{"compound": "Ni5HgO6", "space_group": "R-3m", "method": "r2SCAN+U", "unit-cell volume (hexagonal axes, 36 atoms) [Å³]": 369.0}
{"compound": "ZnMgS2", "space_group": "R3m", "method": "LDA", "volume of the conventional unit cell (hexagonal axes) [Å³]": 241.5, "number of formula units Z": 3}
{"compound": "VCdAg2F7", "space_group": "Imma", "method": "PBE+U", "unit cell volume (44 atoms) [Å³]": 686.8}
{"compound": "Cs4Br3I", "space_group": "Cmmm", "method": "LC-ωPBE", "unit cell volume [Å³]": 825.9, "number of formula units Z": 2}
{"compound": "CuP15", "space_group": "P21/c", "method": "r2SCAN", "volume of the unit cell [Å³]": 1499, "number of atoms in the cell": 64}
{"compound": "GaCuGeTe4", "space_group": "I-4", "method": "r2SCAN+rVV10", "cell volume V (14 atoms) [Å³]": 405.0, "volume per atom [Å³]": 28.93}
{"compound": "SnCu2Na2Te4", "space_group": "C2/m", "method": "r2SCAN", "volume of the conventional unit cell [Å³]": 483.5, "number of formula units Z": 2}
{"compound": "ScAsO3", "space_group": "R3m", "method": "MACE-MPA-0 (machine-learned potential)", "volume of the unit cell (hexagonal axes, Z = 3) [Å³]": 227.4, "volume per atom [Å³]": 15.16}
{"compound": "Ta2AlLaO8", "space_group": "C2", "method": "SevenNet-0 (machine-learned potential)", "unit cell volume [Å³]": 328.6, "number of atoms in the cell": 24}
{"compound": "zinc tin trioxide", "space_group": "Amm2", "method": "PBEsol", "volume of the unit cell [Å³]": 166.1, "number of formula units Z": 2}
{"compound": "Cu3ZnMg4", "space_group": "P4/mmm", "method": "r2SCAN+SOC", "conventional cell volume [Å³]": 125.3, "number of atoms in the cell": 8, "volume per atom [Å³]": 15.66}
{"compound": "KNa2Nb3S9", "space_group": "P3m1", "method": "PBE", "volume of the conventional unit cell (15 atoms) [Å³]": 356.7}